Computed values

Compound & Symmetry & Theory & Result \\
\hline
TaPt6Cu5 intermetallic & Cmmm & r²SCAN & E above hull 0.0 meV per atom; E_coh 5.51 eV per atom; DOS(EF) 0.33 per eV per atom; Sommerfeld constant without mass enhancement 9.4 mJ/(mol K²); mass per unit volume 16.56 g/cm³; spin-orbit-corrected formation energy per atom -0.365 eV per atom \\
CaAu3Bi intermetallic & Cmcm & r²SCAN & E above hull 81 meV per atom; E_coh 3.36 eV per atom; DOS(EF) 0.43 per eV per atom; Sommerfeld constant without mass enhancement 5.05 mJ/(mol K²); mass per unit volume 11.9 g/cm³; spin-orbit-corrected formation energy per atom -0.409 eV per atom \\
Pu2O2Te & I4/mmm & r²SCAN & E above hull 0.0 meV per atom; E_coh 5.81 eV per atom; DOS(EF) 0.46 per eV per atom; Sommerfeld constant without mass enhancement 5.45 mJ/(mol K²); mass per unit volume 10.58 g/cm³; spin-orbit-corrected formation energy per atom -2.903 eV per atom \\
LaNbSi3 (lanthanum niobium silicide) & P6_3/mmc & r²SCAN & E above hull 7 meV per atom; E_coh 5.55 eV per atom; DOS(EF) 0.51 per eV per atom; Sommerfeld constant without mass enhancement 6.00 mJ/(mol K²); mass per unit volume 5.37 g/cm³ \\
Pd6AuSb (palladium gold antimonide) & P4/mmm & r²SCAN & E above hull 11 meV per atom; E_coh 4.07 eV per atom; DOS(EF) 0.69 per eV per atom; Sommerfeld constant without mass enhancement 13.04 mJ/(mol K²); mass per unit volume 12.55 g/cm³; spin-orbit-corrected formation energy per atom -0.253 eV per atom \\
Y2Sc3Sn4 & P21/c & r²SCAN & E above hull 0.0 meV per atom; E_coh 4.56 eV per atom; DOS(EF) 0.48 per eV per atom; Sommerfeld constant without mass enhancement 10.17 mJ/(mol K²); mass per unit volume 5.77 g/cm³; spin-orbit-corrected formation energy per atom -0.852 eV per atom \\
Mn6ZnP4 & P-6m2 & r²SCAN & E above hull 63 meV per atom; E_coh 3.58 eV per atom; DOS(EF) 0.49 per eV per atom; Sommerfeld constant without mass enhancement 12.5 mJ/(mol K²); mass per unit volume 5.84 g/cm³ \\
CH4I & Ama2 & r²SCAN+rVV10 & E above hull 56 meV per atom; E_coh 3.24 eV per atom; DOS(EF) 0.09 per eV per atom; Sommerfeld constant without mass enhancement 1.32 mJ/(mol K²); mass per unit volume 3.04 g/cm³; spin-orbit-corrected formation energy per atom -0.162 eV per atom \\
Ni2MnTe3 (nickel manganese telluride) & P2_1/m & r²SCAN+rVV10 & E above hull 49 meV per atom; E_coh 3.75 eV per atom; DOS(EF) 0.62 per eV per atom; Sommerfeld constant without mass enhancement 8.76 mJ/(mol K²); mass per unit volume 6.98 g/cm³; spin-orbit-corrected formation energy per atom -0.274 eV per atom \\
V2CoPd9 intermetallic & P4/mmm & r²SCAN & E above hull 23 meV per atom; E_coh 4.44 eV per atom; DOS(EF) 0.95 per eV per atom; Sommerfeld constant without mass enhancement 26.9 mJ/(mol K²); mass per unit volume 10.7 g/cm³ \\
CaPtGeSi & Cmcm & r²SCAN & E above hull 0.0 meV per atom; E_coh 4.94 eV per atom; DOS(EF) 0.35 per eV per atom; Sommerfeld constant without mass enhancement 3.32 mJ/(mol K²); mass per unit volume 7.20 g/cm³; spin-orbit-corrected formation energy per atom -0.859 eV per atom \\
Sr2InN (strontium indium nitride) & P2_1/m & r²SCAN+rVV10 & E above hull 81 meV per atom; E_coh 3.45 eV per atom; DOS(EF) 0.26 per eV per atom; Sommerfeld constant without mass enhancement 2.44 mJ/(mol K²); mass per unit volume 4.64 g/cm³ \\